First-principles data

Compound & Space group & Functional & Result \\
\hline
CaAu$_{4}$ZnIn$_{2}$ & R-3m & DFT-r2SCAN & energy above hull (E$_{hull}$) 74 meV/atom; cohesive energy E$_{c}$ 3.17 eV/atom; density of states at the Fermi energy 0.30 per eV per atom; γ$_{band}$ 5.60 mJ/(mol K²); D$_{calc}$ 11.38 g/cm3; formation energy with SOC -0.415 eV/atom \\
Ba$_{2}$SrGa$_{2}$Sn$_{2}$ & Immm & DFT-r2SCAN & energy above hull (E$_{hull}$) 26 meV/atom; cohesive energy E$_{c}$ 3.30 eV/atom; density of states at the Fermi energy 0.29 per eV per atom; γ$_{band}$ 4.69 mJ/(mol K²); D$_{calc}$ 5.19 g/cm3; formation energy with SOC -0.717 eV/atom \\
Ba$_{5}$SiAt$_{4}$ & I4/m & r²SCAN+rVV10 & energy above hull (E$_{hull}$) 0.0 meV/atom; density of states at the Fermi energy 0.52 per eV per atom; γ$_{band}$ 12.2 mJ/(mol K²); D$_{calc}$ 5.80 g/cm3; formation energy with SOC -1.184 eV/atom \\
RhTi$_{6}$N$_{4}$ & Cmcm & DFT-r2SCAN & energy above hull (E$_{hull}$) 28 meV/atom; cohesive energy E$_{c}$ 6.40 eV/atom; density of states at the Fermi energy 0.50 per eV per atom; γ$_{band}$ 12.9 mJ/(mol K²); D$_{calc}$ 5.99 g/cm3 \\
CaYPt$_{4}$In$_{2}$ & P-6m2 & DFT-r2SCAN & energy above hull (E$_{hull}$) 40 meV/atom; cohesive energy E$_{c}$ 5.16 eV/atom; density of states at the Fermi energy 0.37 per eV per atom; γ$_{band}$ 7.04 mJ/(mol K²); D$_{calc}$ 11.65 g/cm3; formation energy with SOC -0.909 eV/atom \\
Sr2Cu2Ga & C2/c & DFT-r2SCAN & energy above hull (E$_{hull}$) 54 meV/atom; cohesive energy E$_{c}$ 3.03 eV/atom; density of states at the Fermi energy 0.56 per eV per atom; γ$_{band}$ 6.55 mJ/(mol K²); D$_{calc}$ 5.12 g/cm3 \\
LaRhAg$_{2}$ & I4/mmm & DFT-r2SCAN & energy above hull (E$_{hull}$) 38 meV/atom; cohesive energy E$_{c}$ 4.16 eV/atom; density of states at the Fermi energy 0.21 per eV per atom; γ$_{band}$ 1.96 mJ/(mol K²); D$_{calc}$ 9.54 g/cm3 \\
CoCu$_{14}$Ga & Amm2 & DFT-r2SCAN & energy above hull (E$_{hull}$) 35 meV/atom; cohesive energy E$_{c}$ 3.87 eV/atom; density of states at the Fermi energy 0.32 per eV per atom; γ$_{band}$ 12.0 mJ/(mol K²); D$_{calc}$ 9.13 g/cm3 \\
ZrRhPt & P6$_{3}$/mmc & DFT-r2SCAN & energy above hull (E$_{hull}$) 54 meV/atom; cohesive energy E$_{c}$ 6.56 eV/atom; density of states at the Fermi energy 0.56 per eV per atom; γ$_{band}$ 3.96 mJ/(mol K²); D$_{calc}$ 13.04 g/cm3; formation energy with SOC -0.940 eV/atom \\
YSc2Rh4Zn & R-3m & DFT-r2SCAN & energy above hull (E$_{hull}$) 42 meV/atom; cohesive energy E$_{c}$ 5.30 eV/atom; density of states at the Fermi energy 0.27 per eV per atom; γ$_{band}$ 5.12 mJ/(mol K²); D$_{calc}$ 8.26 g/cm3 \\
LaNiGa & Pnma & DFT-r2SCAN & energy above hull (E$_{hull}$) 41 meV/atom; cohesive energy E$_{c}$ 4.38 eV/atom; density of states at the Fermi energy 0.62 per eV per atom; γ$_{band}$ 4.38 mJ/(mol K²); D$_{calc}$ 7.56 g/cm3 \\
Rh$_{3}$PtSn$_{4}$ & Pm & DFT-r2SCAN & energy above hull (E$_{hull}$) 0.0 meV/atom; cohesive energy E$_{c}$ 4.91 eV/atom; density of states at the Fermi energy 0.37 per eV per atom; γ$_{band}$ 6.96 mJ/(mol K²); D$_{calc}$ 10.67 g/cm3; formation energy with SOC -0.515 eV/atom \\
SrAg$_{4}$Al$_{6}$ & P-6m2 & DFT-r2SCAN & energy above hull (E$_{hull}$) 17 meV/atom; cohesive energy E$_{c}$ 3.33 eV/atom; density of states at the Fermi energy 0.27 per eV per atom; γ$_{band}$ 6.9 mJ/(mol K²); D$_{calc}$ 5.48 g/cm3 \\
Nb14WGa & P4/mmm & DFT-r2SCAN & energy above hull (E$_{hull}$) 36 meV/atom; cohesive energy E$_{c}$ 6.34 eV/atom; density of states at the Fermi energy 1.14 per eV per atom; γ$_{band}$ 43.2 mJ/(mol K²); D$_{calc}$ 9.11 g/cm3; formation energy with SOC -0.039 eV/atom \\
Zr3FeRu2 & P4/mmm & DFT-r2SCAN & energy above hull (E$_{hull}$) 37 meV/atom; cohesive energy E$_{c}$ 6.21 eV/atom; density of states at the Fermi energy 0.32 per eV per atom; γ$_{band}$ 4.56 mJ/(mol K²); D$_{calc}$ 8.67 g/cm3 \\
YCrGe$_{3}$ & P6$_{3}$/mmc & DFT-r2SCAN & energy above hull (E$_{hull}$) 44 meV/atom; cohesive energy E$_{c}$ 4.23 eV/atom; density of states at the Fermi energy 0.23 per eV per atom; γ$_{band}$ 2.70 mJ/(mol K²); D$_{calc}$ 6.45 g/cm3 \\